First-principles data

* C24H32N2O4 (P-1): r2SCAN+rVV10 shifted to the HSE06 gap long-wavelength refractive index 1.88, optical dielectric constant 3.54, refractive index at 589 nm 2.24, birefringence in the long-wavelength limit 0.619, optical birefringence at 589 nm 1.392, direct-transition absorption onset at α = 1 × 10⁴ cm⁻¹ 1.88 eV
* iron dibromide (Ibam, orthorhombic): r2SCAN+U+rVV10 shifted to the HSE06 gap long-wavelength refractive index 1.90, optical dielectric constant 3.60, refractive index at 589 nm 1.95, birefringence in the long-wavelength limit 0.116, optical birefringence at 589 nm 0.131, Abbe number (νd) 23
* CuMgNiF₆ (P4₂nm, tetragonal): r2SCAN+U shifted to the HSE06 gap long-wavelength refractive index 1.47, optical dielectric constant 2.16, refractive index at 589 nm 1.48, birefringence in the long-wavelength limit 0.007, optical birefringence at 589 nm 0.006, Abbe number (νd) 80
* RaMg₂Sb₂ (P3̄m1, trigonal): r2SCAN+rVV10 shifted to the HSE06 gap long-wavelength refractive index 2.99, optical dielectric constant 8.95, refractive index at 589 nm 4.08, birefringence in the long-wavelength limit 0.062, optical birefringence at 589 nm 0.350, direct-transition absorption onset at α = 1 × 10⁴ cm⁻¹ 2.02 eV
* La4Ti3O12 (P-1): r2SCAN shifted to the HSE06 gap long-wavelength refractive index 2.21, optical dielectric constant 4.89, refractive index at 589 nm 2.28, birefringence in the long-wavelength limit 0.079, optical birefringence at 589 nm 0.084, Abbe number (νd) 24
* Li₆NpO₆ (R3̄m, rhombohedral): r2SCAN shifted to the HSE06 gap long-wavelength refractive index 1.78, optical dielectric constant 3.16, refractive index at 589 nm 1.81, birefringence in the long-wavelength limit 0.071, optical birefringence at 589 nm 0.076, Abbe number (νd) 33
* Li₂CaAt₄ (C2/m, monoclinic): r2SCAN+rVV10 shifted to the HSE06 gap long-wavelength refractive index 2.13, optical dielectric constant 4.55, refractive index at 589 nm 2.23, birefringence in the long-wavelength limit 0.011, optical birefringence at 589 nm 0.013, Abbe number (νd) 16
* CsCeAgSe3 (P21/m): r2SCAN+rVV10 shifted to the HSE06 gap long-wavelength refractive index 2.57, optical dielectric constant 6.60, refractive index at 589 nm 2.92, birefringence in the long-wavelength limit 0.431, optical birefringence at 589 nm 0.579, direct-transition absorption onset at α = 1 × 10⁴ cm⁻¹ 1.23 eV
* Rb₃RuO₅ (P3₁21, trigonal): r2SCAN shifted to the HSE06 gap long-wavelength refractive index 2.04, optical dielectric constant 4.16, refractive index at 589 nm 1.88, birefringence in the long-wavelength limit 0.056, optical birefringence at 589 nm 0.126, direct-transition absorption onset at α = 1 × 10⁴ cm⁻¹ 1.68 eV
* LiH₂At (Cmcm, orthorhombic): r2SCAN+rVV10 shifted to the HSE06 gap long-wavelength refractive index 1.84, optical dielectric constant 3.38, refractive index at 589 nm 1.89, birefringence in the long-wavelength limit 0.057, optical birefringence at 589 nm 0.060, Abbe number (νd) 24
* BaAgSF (P4/nmm, tetragonal): r2SCAN shifted to the HSE06 gap long-wavelength refractive index 2.19, optical dielectric constant 4.79, refractive index at 589 nm 2.31, birefringence in the long-wavelength limit 0.035, optical birefringence at 589 nm 0.061, direct-transition absorption onset at α = 1 × 10⁴ cm⁻¹ 2.56 eV
* C₃H₉Br₂N (P2₁/c, monoclinic): r2SCAN+rVV10 shifted to the HSE06 gap long-wavelength refractive index 1.68, optical dielectric constant 2.82, refractive index at 589 nm 1.70, birefringence in the long-wavelength limit 0.092, optical birefringence at 589 nm 0.101, Abbe number (νd) 42
* SmBi₂O₄Cl (P4/mmm, tetragonal): r2SCAN shifted to the HSE06 gap long-wavelength refractive index 2.22, optical dielectric constant 4.95, refractive index at 589 nm 2.31, birefringence in the long-wavelength limit 0.098, optical birefringence at 589 nm 0.094, direct-transition absorption onset at α = 1 × 10⁴ cm⁻¹ 2.89 eV
* Li₂FeV(PO₄)₂F₂ (P1̄, triclinic): r2SCAN+U shifted to the HSE06 gap long-wavelength refractive index 1.73, optical dielectric constant 3.00, refractive index at 589 nm 1.78, birefringence in the long-wavelength limit 0.085, optical birefringence at 589 nm 0.095, Abbe number (νd) 15
* BiI₂Br (C2/m, monoclinic): r2SCAN+rVV10 shifted to the HSE06 gap long-wavelength refractive index 2.47, optical dielectric constant 6.11, refractive index at 589 nm 2.70, birefringence in the long-wavelength limit 0.169, optical birefringence at 589 nm 0.251, Abbe number (νd) 8.0
* SrCrCmZrO₆ (R3m, rhombohedral): r2SCAN+U shifted to the HSE06 gap long-wavelength refractive index 2.05, optical dielectric constant 4.20, refractive index at 589 nm 2.09, birefringence in the long-wavelength limit 0.022, optical birefringence at 589 nm 0.022, Abbe number (νd) 42